First-principles data

Within r2SCAN+rVV10, C8H14CdO12 (P-1) is found to have a volume of the conventional unit cell (35 atoms) of 316.4 Å³ and a volume per atom of 9.040 Å³.